Computed values

| crystal | symmetry | system | functional | remark | highest thermodynamically stable charge state [e] | q_min (most negative stable charge) [e] |
|---|---|---|---|---|---|---|
| beta-gallium oxide | C2/m | complex of the oxygen vacancy and lithium substituting for gallium | HSE06 | shallow levels aren't counted | 2 | -2 |